DFT results

Pd2AgSn in #123 by HSE06 hybrid DFT -> calculated bandgap 0.00 eV
Sr4GeP4 in #218 by r2SCAN+rVV10 -> calculated bandgap 1.31 eV